First-principles data

Calculations on La$_{3}$CuAu$_{3}$ (Imm2) with DFT (r2SCAN) yield an average net Bader charge per La atom of 1.52 e, an average net Bader charge per Cu atom of -0.48 e and an average net Bader charge per Au atom of -1.36 e. With DFT (r2SCAN), we obtain for Zr$_{6}$C$_{5}$ (C2/c) an average net Bader charge per Zr atom of 1.76 e and an average net Bader charge per C atom of -2.11 e. Calculations on Mn(H$_{2}$SO$_{4}$)$_{2}$(HSO$_{4}$)$_{2}$ (P2$_{1}$/c) with r2SCAN+U+rVV10 yield an average net Bader charge per Mn atom of 1.68 e, an average net Bader charge per H atom of 0.68 e, an average net Bader charge per S atom of 4.08 e and an average net Bader charge per O atom of -1.38 e. With r2SCAN+rVV10, we obtain for C$_{14}$H$_{14}$CdN$_{4}$S$_{2}$ (P2$_{1}$/c) an average net Bader charge per Cd atom of 1.26 e, an average net Bader charge per C atom of 0.21 e, an average net Bader charge per N atom of -1.38 e, an average net Bader charge per H atom of 0.06 e and an average net Bader charge per S atom of 0.17 e. With DFT (r2SCAN), we obtain for Mg$_{5}$Pd$_{6}$Au (Immm) an average net Bader charge per Mg atom of 1.59 e, an average net Bader charge per Pd atom of -1.20 e and an average net Bader charge per Au atom of -0.71 e. With DFT (r2SCAN), we obtain for Sc$_{8}$As$_{3}$PSe$_{3}$ (R$\bar{3}$m) an average net Bader charge per Sc atom of 1.54 e, an average net Bader charge per As atom of -1.91 e, an average net Bader charge per P atom of -1.94 e and an average net Bader charge per Se atom of -1.54 e. With DFT (r2SCAN), we obtain for PdGa5 (I4/mcm) an average net Bader charge per Pd atom of -0.89 e and an average net Bader charge per Ga atom of 0.18 e. With DFT (r2SCAN), we obtain for CaLaNi4Ge4 (P4/mmm) an average net Bader charge per Ca atom of 1.42 e, an average net Bader charge per La atom of 1.54 e, an average net Bader charge per Ni atom of -0.31 e and an average net Bader charge per Ge atom of -0.43 e. Calculations on Fe$_{16}$SiC$_{4}$ (C2/m) with DFT (r2SCAN) yield an average net Bader charge per Fe atom of 0.35 e, an average net Bader charge per Si atom of -0.37 e and an average net Bader charge per C atom of -1.33 e. With r2SCAN+rVV10, we obtain for InSb$_{3}$ (Amm2) an average net Bader charge per In atom of 0.48 e and an average net Bader charge per Sb atom of -0.16 e. With r2SCAN+rVV10, we obtain for Ba$_{3}$SnTe$_{4}$ (P4/mmm) an average net Bader charge per Ba atom of 1.39 e, an average net Bader charge per Sn atom of 0.75 e and an average net Bader charge per Te atom of -1.23 e. With r2SCAN+U, we obtain for manganic oxide (Mn$_{2}$O$_{3}$) (R$\bar{3}$) an average net Bader charge per Mn atom of 1.82 e and an average net Bader charge per O atom of -1.21 e. Calculations on Pb$_{2}$MnTeO$_{6}$ (Fm$\bar{3}$m) with r2SCAN+U yield an average net Bader charge per Pb atom of 1.45 e, an average net Bader charge per Mn atom of 1.62 e, an average net Bader charge per Te atom of 3.40 e and an average net Bader charge per O atom of -1.32 e. With DFT (r2SCAN), we obtain for BaCaB$_{2}$O$_{5}$ (P2$_{1}$/c) an average net Bader charge per Ba atom of 1.65 e, an average net Bader charge per Ca atom of 1.63 e, an average net Bader charge per B atom of 2.40 e and an average net Bader charge per O atom of -1.62 e. With DFT (r2SCAN), we obtain for lanthanum aluminum germanide (LaAlGe) (P6$_{3}$/mmc) an average net Bader charge per La atom of 1.34 e, an average net Bader charge per Al atom of 0.95 e and an average net Bader charge per Ge atom of -2.29 e. Calculations on Bi$_{4}$Sb$_{2}$S$_{9}$ (C2/c) with r2SCAN+rVV10 yield an average net Bader charge per Bi atom of 1.37 e, an average net Bader charge per Sb atom of 1.31 e and an average net Bader charge per S atom of -0.90 e. With DFT (r2SCAN), we obtain for Ta2VRh (P4/mmm) an average net Bader charge per Ta atom of 0.48 e, an average net Bader charge per V atom of 0.35 e and an average net Bader charge per Rh atom of -1.31 e. With DFT (r2SCAN), we obtain for CaCuSi$_{2}$ (Cmcm) an average net Bader charge per Ca atom of 1.38 e, an average net Bader charge per Cu atom of -0.52 e and an average net Bader charge per Si atom of -0.43 e. With DFT (r2SCAN), we obtain for zirconium diphosphide (ZrP$_{2}$) (Pnma) an average net Bader charge per Zr atom of 1.79 e and an average net Bader charge per P atom of -0.90 e. Calculations on Cs$_{2}$MoC$_{2}$O$_{4}$S$_{5}$ (Pna2$_{1}$) with DFT (r2SCAN) yield an average net Bader charge per Cs atom of 0.89 e, an average net Bader charge per Mo atom of 2.06 e, an average net Bader charge per C atom of 1.28 e, an average net Bader charge per O atom of -1.15 e and an average net Bader charge per S atom of -0.36 e. With DFT (r2SCAN), we obtain for CeNH (F$\bar{4}$3m) an average net Bader charge per Ce atom of 2.04 e, an average net Bader charge per N atom of -1.49 e and an average net Bader charge per H atom of -0.56 e. With DFT (r2SCAN), we obtain for YMg5Ni2 (Immm) an average net Bader charge per Y atom of 1.59 e, an average net Bader charge per Mg atom of 1.18 e and an average net Bader charge per Ni atom of -3.75 e. Calculations on Rb$_{2}$(O$_{2}$)F$_{6}$ (P1) with DFT (r2SCAN) yield an average net Bader charge per Rb atom of 0.93 e, an average net Bader charge per O atom of 0.27 e and an average net Bader charge per F atom of -0.40 e. With DFT (r2SCAN), we obtain for AuBiAs$_{2}$ (C2/m) an average net Bader charge per Au atom of -0.43 e, an average net Bader charge per Bi atom of 0.55 e and an average net Bader charge per As atom of -0.06 e.